Calculated properties

formula, space group, case, theory, remark, result
CuRb5Cl6, "C2/m, #12", -, r2SCAN+rVV10, -, electron effective mass at 3° from [10−1] 0.40 m_e; electron effective mass at 3° from [101] 0.54 m_e; m_e* along b 0.55 m_e
TiSn2O4, "P42/mbc, #135", "Te_Ti, sublattice concentration 1/4", PBEsol, -, substitutional energy 7.15 eV
Al12Pt7La2, "P-6, #174", -, r2SCAN, -, "Drude plasma frequency 3.34 eV; rms Fermi velocity ⟨v_F²⟩^(1/2) 5.53 ×10⁵ m/s; ρλ 25.6 ×10⁻¹⁶ Ω m²; ω_p,min 2.02 eV; maximum Drude plasma frequency 5.03 eV; resistivity–mean free path product along the best axis 12.0 ×10⁻¹⁶ Ω m²"
SiNF, Pmn21, "(010) surface, ending in F over Si, from the bulk band edges", HSE06, -, surface ionisation energy 9.25 eV
melt-quenched amorphous Si30.1Al8.5O38.7N22.7, -, -, a learned potential, -, density 2.677 g/cm3; atomic number density 80.178 atoms/nm³; average coordination number of the cations 4.033
Rb5SiO5H, "C2/m, #12", hole transport, HSE06 + spin-orbit coupling, "The holes are so heavy that they may hop rather than move in bands, which the calculation assumes", (PF/τ)_max (300 K) 4.0 ×10¹⁰ W/(m K² s); (PF/τ)_max (600 K) 3.5 ×10¹⁰ W/(m K² s); (PF/τ)_max (900 K) 2.8 ×10¹⁰ W/(m K² s)
Sr2TiO(PO4)2, Cc, Nb on Ti's site, r2SCAN with HSE06 band edges, further charges may be stable, (0/+) charge transition level above the VBM 3.63 eV
Lu3Ga5O12 garnet, -, "Cl_O, in the growth environment that most promotes this defect", r2SCAN with HSE06 band edges, -, defect formation energy E^f for a mid-gap Fermi level 1.54 eV
BiSb3Te6, R-3m, "Bi on Sb's site, in the growth that favours it most", r2SCAN+rVV10 with HSE06 band edges, -, defect formation energy E^f for a mid-gap Fermi level 0.00 eV
Ce2N2S, P-3m1, -, PET-OMat-S (machine-learned potential), -, lowest q = 0 optical phonon frequency ν_opt (minus sign if imaginary) 113.4 cm⁻¹
SnCa6Ge2, "Immm, #71", -, r2SCAN, -, bulk resistivity times mean free path along the axis where the product is largest 172 ×10⁻¹⁶ Ω m²; current spin polarisation P -4 %
CaNi3ZnC, P6/mmm, -, r2SCAN, -, electronic DOS at the Fermi energy 0.27 per eV per atom